First-principles data

When tetragonal calcium ferrate(VI) (space group #88) is calculated with AM05, the total magnetic moment is 0.00 μB/formula unit.